PbSn4HgSe6 (lead tin mercury selenide) in P2/m by MS-PBEl => unit cell volume (Z = 1) 326.1 Å³
CoRu7 in P-6m2 by r2SCAN meta-GGA => volume of the unit cell 105.4 Å³, number of formula units Z 1, volume per atom 13.18 Å³
CdSn2I3Br3 in Cm by DFT-LDA => cell volume V 606.2 Å³, number of formula units Z 2
ordered Hf0.5Ti0.5Ge0.5Si1.5 in C2 by DFT (PBE) => cell volume V (12 atoms) 188.5 Å³
intermetallic Au2CuSn in R3m by rev-vdW-DF2 => conventional cell volume (hexagonal axes, Z = 3) 229.1 Å³, volume per atom 19.09 Å³
Na2PbP2O7 in P-1 by HSE06+D3 => unit-cell volume (Z = 2) 306.2 Å³
Mg2Sn5GeO8 in Pm by WC => volume of the unit cell 243.0 Å³, number of formula units Z 1, volume per atom 15.19 Å³
Y3Sc4GaN8 (yttrium scandium gallium nitride) in Pmmm by r2SCAN meta-GGA => unit cell volume (Z = 1) 199.4 Å³, volume per atom 12.46 Å³
LaGdCoAlO6 in Pc by r²SCAN+U => unit-cell volume (Z = 2) 214.6 Å³
InGaSb2 (indium gallium antimonide) in P3m1 by DFT-LDA => unit cell volume 123.6 Å³, number of formula units Z 1
rock-salt zinc(II) oxide in Fm-3m by PBE+U => unit cell volume (8 atoms) 80.55 Å³
AlGaTe2 (aluminum gallium telluride) in Cm by PET-OMAD-S+D3(BJ) (machine-learned potential) => conventional cell volume 680.7 Å³, number of formula units Z 6